First-principles data

When cubic vanadium aluminum germanide V6AlGe in No. 200 is calculated with r2SCAN, the compression modulus is 184 GPa.

When hexagonal rhenium iridium boride Re6IrB3 in No. 186 is calculated with r2SCAN, the compression modulus is 383 GPa.

When Zn2Ge2As3P in C2 is calculated with r2SCAN, the compression modulus is 73 GPa.

When Nb2CAs MAX phase in No. 194 is calculated with BEEF-vdW, the compression modulus is 201 GPa. In the lab, it shows a bulk modulus of 224 GPa (MAX phase).

When rhombohedral Li2GeTeO6 in No. 146 is calculated with r2SCAN, the compression modulus is 92 GPa.

When orthorhombic hafnium indium nitride Hf3InN in No. 63 is calculated with r2SCAN, the compression modulus is 149 GPa.

When hexagonal gadolinium ruthenium phosphide Gd5Ru19P12 in No. 189 is calculated with r2SCAN, the compression modulus is 220 GPa.

When orthorhombic Mg-Pd-In compound MgPd2In3 in No. 63 is calculated with r2SCAN, the compression modulus is 72 GPa.

When BaMgInSn2 in I-4m2 is calculated with r2SCAN, the compression modulus is 40 GPa.

We ran r2SCAN on hexagonal SrAs2O6 in No. 193 and found that its compression modulus is 125 GPa.

We ran r2SCAN on Y2Ag5Al5 in Pmmm and found that its compression modulus is 99 GPa.

We ran r2SCAN on ZnGeAsP in Cc and found that its compression modulus is 77 GPa.